Simulation summary

r2SCAN predicts that Nb2Se2S [P21/m] has a volume of the unit cell (10 atoms) of 200.1 Å³.

OFR2 gives CaLaRh2 [P4/mmm] a cell volume V of 83.82 Å³ and a number of atoms in the cell of 4.

PBE+U predicts that Gd4IrIn [F-43m] has a unit cell volume of 2668 Å³, a number of atoms in the cell of 96 and a volume per atom of 27.79 Å³.

MACE-MPA-0 (machine-learned potential) gives Hf2Ta5 [I4/mmm] a volume of the unit cell of 271.6 Å³, a number of atoms in the cell of 14 and a volume per atom of 19.40 Å³.

HSE06 predicts that PtNi2Ge4 [R-3m] has a cell volume (hexagonal axes, 21 atoms) of 318.5 Å³.

PBE gives Rb3VS4 [I-43m] a unit cell volume of 523.2 Å³ and a number of formula units Z of 2.

r2SCAN predicts that Be2NF [R-3m] has a volume of the conventional unit cell (hexagonal axes) of 89.64 Å³, a number of atoms in the cell of 12 and a volume per atom of 7.470 Å³.

r2SCAN gives Ba3CaU4Pt8 [Cmm2] a unit cell volume of 821.8 Å³, a number of atoms in the cell of 32 and a volume per atom of 25.68 Å³.

r2SCAN gives Li2Nd2Si3 [Cmcm] a unit-cell volume of 558.0 Å³ and a number of formula units Z of 4.

HSE06 gives CuBSe2 [Pna21] a unit-cell volume (Z = 4) of 272.5 Å³.

vdW-DF3-opt2 gives potassium hydride [Fm-3m] a cell volume V (Z = 4) of 175.5 Å³.

r2SCAN predicts that LiTc6Ir [P-6m2] has a unit-cell volume (8 atoms) of 110.6 Å³ and a volume per atom of 13.83 Å³.